Simulation summary

compound  space group  case  theory  formation energy of interstitial H⁺ at the valence-band top, from H2 gas, by DD-RSH-CAM [eV]
InI  Cmcm, orthorhombic  H interstitial  the study of a defect in DD-RSH-CAM (with r2SCAN's lattice and size correction)  0.82